We ran DFT (PBE) on Ba2 La1 Ni3 O7 in Pmmm and found that its magnetic moment per formula unit is 2.20 μB.

When F48 N16 S15 Se1 in Cm is calculated with HSE06+D3, the magnetic moment per formula unit is 0.00 μB.

When Cu1 O3 Y1 in P6_3/mmc is calculated with r²SCAN+U, the magnetic moment per formula unit is 0.00 μB.

When La3 O1 Sc1 in Pm-3m is calculated with r²SCAN+rVV10, the magnetic moment per formula unit is 0.00 μB.

When Ca5 O15 V4 in P1 is calculated with r2SCAN meta-GGA, the magnetic moment per formula unit is 0.00 μB.

When Al4 Ni3 Pt2 Rb1 in R-3m is calculated with r2SCAN meta-GGA, the magnetic moment per formula unit is 0.00 μB.

When Mn2 Pd1 in P-3m1 is calculated with DFT (PBE) (remark: not the ground state), the magnetic moment per formula unit is 7.47 μB.

We ran r²SCAN+rVV10 on B1 Mo1 S3 in P-3m1 and found that its magnetic moment per formula unit is 0.00 μB.